First-principles data

We ran r²SCAN+rVV10 shifted to the HSE06 gap on Cl6IrNaTl2 (space group Fm-3m, No. 225) and found that its onset of direct absorption at 10 per μm is 5.16 eV, its direct absorption at 589 nm is 0.00 per μm and its efficiency of an ideal solar cell 0.5 μm thick by direct absorption is 1.0 %.
When KNiO8S2 (space group P-3, No. 147) is calculated with r²SCAN+U shifted to the HSE06 gap, the onset of direct absorption at 10 per μm is 1.45 eV and the efficiency of an ideal solar cell 0.5 μm thick by direct absorption is 28.9 %.
We ran r²SCAN shifted to the HSE06 gap on K2NpO6Pa (space group Fm-3m, No. 225) and found that its onset of direct absorption at 10 per μm is 4.60 eV, its direct absorption at 589 nm is 0.00 per μm and its efficiency of an ideal solar cell 0.5 μm thick by direct absorption is 3.6 %.
We ran r²SCAN shifted to the HSE06 gap on Ba5GaO11Rh2 (space group Pnma, No. 62) and found that its onset of direct absorption at 10 per μm is 1.22 eV and its efficiency of an ideal solar cell 0.5 μm thick by direct absorption is 28.1 %.
We ran r²SCAN shifted to the HSE06 gap on K3TeO4F (space group P-43m) and found that its onset of direct absorption at 10 per μm is 5.76 eV, its direct absorption at 589 nm is 0.00 per μm and its efficiency of an ideal solar cell 0.5 μm thick by direct absorption is 0.0 %.
We ran r²SCAN+U+rVV10 shifted to the HSE06 gap on ZnMn3O10 (space group P1) and found that its onset of direct absorption at 10 per μm is 4.11 eV and its direct absorption at 589 nm is 0.00 per μm.
We ran r²SCAN+rVV10 shifted to the HSE06 gap on Cs2CuAuBr2Cl4 (space group I4/mmm) and found that its onset of direct absorption at 10 per μm is 0.98 eV, its direct absorption at 589 nm is 34 per μm and its efficiency of an ideal solar cell 0.5 μm thick by direct absorption is 28.0 %.